Simulation summary

r2SCAN + spin-orbit coupling gives AgCuAl₂Te₄ (silver copper aluminum telluride) (space group I-4) a ratio of electrical conductivity to relaxation time at 900 K without doping of 0.00045 ×10¹⁸ per Ω m s.
r²SCAN gives Np₂PH₂Se (space group P-3m1) a computed energy gap E_g in the insulating spin channel of 1.65 eV.
r²SCAN gives Pt3Cd (space group Cmmm) a bulk modulus of 215 GPa.
HSE06 gives La3YO6 (space group Ia-3) a HSE06 Fermi surface complexity factor for electrons of 0.9, a HSE06 electron effective mass along the lightest direction of 0.63 m_e, a m_e* (HSE06, heaviest direction) of 0.63 m_e, a minimum same-k energy spacing from the lowest conduction band to the next near the conduction band minimum in HSE06 of 0.81 eV, an assured HSE06 conduction-band complexity factor of 0.9 and an assured HSE06 electron DOS effective mass of 0.61 m_e.